Compound; Space group; Case; Functional; Direction-averaged surface stress (tensile positive) [N/m]
(0 0 1)-oriented Ga3 Mg3 Pd1 surface; C2/m; MgGa termination above Ga; r2SCAN; 1.6
cubic Laves phase YCo2; Fd-3m; (100) surface, ending in half a plane of Y over 2 Co; r2SCAN; 1.5